Calculated properties

Task: estimate the PBEsol result for a (10-10) slab of Sc3As2S (thickness ≈ 10 Å, indexed as {211} in the underlying cubic cell, In substituted for the outermost Sc).
Answer: mean density of states in a window of roughly ±0.2 eV centred on E_F 0.194 states/eV per atom

Task: estimate the PBEsol result for the (110) face of Zr2Co2Sn (No. 65) (14.9 Å slab).
Answer: mean density of states in a window of roughly ±0.2 eV centred on E_F 0.999 states/eV per atom

Task: estimate the MS-PBEl result for Si2CGe (No. 115) (at 7.5 gigapascals).
Answer: mean density of states in a window of roughly ±0.2 eV centred on E_F 0.169 states/eV per atom and ⟨v_F⟩ 4.778 10⁵ m/s

Task: estimate the BEEF-vdW result for NbWSSe3 (No. 156) (+1.6% biaxial strain in (0001), no Poisson relaxation).
Answer: mean density of states in a window of roughly ±0.2 eV centred on E_F 0.581 states/eV per atom, strain energy 6.214 meV/atom and average of the two in-plane principal stresses (tension taken as positive) 2.889 GPa

Task: estimate the HSE06 result for ZrNbMoPd (No. 216).
Answer: mean density of states in a window of roughly ±0.2 eV centred on E_F 0.693 states/eV per atom, ⟨v_F⟩ 4.181 10⁵ m/s, isotropic shear modulus μ (Hill approximation) 67.12 GPa, Young's modulus (Voigt–Reuss–Hill average) 180.0 GPa, stiffness matrix element C11 276.3 GPa and stiffness matrix element C12 144.7 GPa

Task: estimate the LDA result for LaCoGe3 (No. 107) ((001)-plane biaxial strain: +2%).
Answer: mean density of states in a window of roughly ±0.2 eV centred on E_F 0.405 states/eV per atom, strain energy 9.363 meV/atom and average of the two in-plane principal stresses (tension taken as positive) 4.074 GPa

Q: What does LDA give for RuRh2 (No. 71)?
A: The mean density of states in a window of roughly ±0.2 eV centred on E_F is 0.956 states/eV per atom and the ⟨v_F⟩ is 4.956 10⁵ m/s.

Q: What does PBEsol give for AuCa (No. 63)?
A: The mean density of states in a window of roughly ±0.2 eV centred on E_F is 0.545 states/eV per atom.